formula, symmetry, case, theory, "near-Fermi-level density of states (DOS, window half-width ≈ 0.2 eV) [states/eV per atom]"
Zr2Hf2N3, #139, lattice fixed to that of Hf2Nb2N3, GGA-PBEsol, 0.472